## Cu2HgSnS4 (Pmn21)
SevenNet-0 (machine-learned potential) results
unit cell volume (16 atoms): 351.0 Å³